DFT results

## Pd2InSn (space group P4/mmm, no. 123)
DFT (PBEsol) results
volume of the unit cell: 70.16 Å³
number of atoms in the cell: 4

## MoRh (space group P4/mmm, no. 123)
DFT (PBEsol) results
volume of the unit cell (2 atoms): 28.51 Å³
volume per atom: 14.26 Å³

## Sr4In2Hg6Sn3Ge5 (space group Fmm2, no. 42)
PET-MAD-S 1.6 (machine-learned potential) results
volume of the unit cell: 2112 Å³
number of atoms in the cell: 80
volume per atom: 26.40 Å³

## Na17Al5O16 (space group Cm, no. 8)
r2SCAN meta-GGA results
volume of the unit cell (76 atoms): 1007 Å³
volume per atom: 13.25 Å³

## Na2AgAuTe2 (space group P-6m2)
LAK results
volume of the unit cell: 170.6 Å³
number of formula units Z: 1
volume per atom: 28.43 Å³

## Ca6Sn2NSe (space group Fm-3m)
r2SCAN+rVV10 results
volume of the unit cell: 1079 Å³
number of formula units Z: 4
volume per atom: 26.97 Å³

## Bi2Se2Te (space group C2/m)
HSE06+D3 results
volume of the unit cell: 309.6 Å³
number of atoms in the cell: 10

## Bi2NiSiS6 (space group P-1, no. 2)
r2SCAN+rVV10 results
volume of the unit cell (Z = 2): 423.8 Å³
volume per atom: 21.19 Å³

## BaAg2Si2 (space group I4/mmm, no. 139)
r2SCAN meta-GGA results
volume of the unit cell: 217.7 Å³
number of atoms in the cell: 10

## HgGeCl6 (space group R-3, no. 148)
DFT (PBEsol) results
volume of the unit cell (hexagonal axes, 24 atoms): 558.4 Å³

## Ir5Pt (space group Cmmm, no. 65)
r2SCAN meta-GGA results
volume of the unit cell: 172.6 Å³
number of atoms in the cell: 12

## C12H14N2OS (space group P-1)
r2SCAN+rVV10 results
volume of the unit cell: 552.0 Å³
number of formula units Z: 2